Computed values

a thermal average over PBEsol's bands (fitted to HSE06's) run on O2Ti-II in Pbcn finished: m*h,cond (HSE06 bands) = 1.086 m0
a thermal average over PBEsol's bands (fitted to HSE06's, with spin-orbit coupling) run on SnP2S6 in R3 finished: m*h,cond (HSE06 bands) = 1.138 m0